Ti3V2Ge3 in P63/mcm, (10-11) surface | DFT (r2SCAN) | work function: 3.83 eV
MgBe3Se4 in P-43m | rSCAN | volume: 19.3 Å³/atom
Sn3GeO8 in Immm, Ge-site Al, under the most favorable growth conditions for the defect | r²SCAN with HSE06 band edges (remark: further charges may be stable) | formation energy with Fermi level at valence band top (charge +1): 2.11 eV | formation energy with Fermi level at valence band top (charge -1): 2.57 eV
BaPbAl4S8 in P422, -3% biaxial strain in the (100) plane | DFT (r2SCAN) | theoretical band gap: 3.41 eV
Na6CdSi2 in C2/m | r²SCAN shifted to the HSE06 gap | refractive index at 589 nm (at 34° from c): 3.03 | refractive index at 589 nm (at 24° from a): 2.71 | refractive index at 589 nm (along b): 2.93
LaPdSn in P-62m | DFT (r2SCAN) | electron phonon coupling lambda: 0.17 | three lowest branches share of lambda: 23 % | superconducting temperature: 0.00 K | superconducting temperature anisotropic: 0.00 K | Sommerfeld coefficient with phonon enhancement: 2.0 mJ/(K² mol of formula units) | states of both spins at Fermi level: 0.24 per eV per atom
Sr2Pt4CuAl3 in P-4m2 | DFT (r2SCAN) | electrons per atom (filled shells, Pt 5d): 9.2 | band centre from the Fermi level (filled shells, Pt 5d): -3.65 eV | electrons per atom (filled shells, Cu 3d): 9.8 | band centre from the Fermi level (filled shells, Cu 3d): -2.50 eV | electrons per atom (filled shells, Al 3p): 2.2 | band centre from the Fermi level (filled shells, Al 3p): -3.39 eV
Mg2Cd3STe4 in R3m | hybrid DFT (HSE06) | lowest optical phonon at the zone centre (negative if imaginary): 22.72 cm⁻¹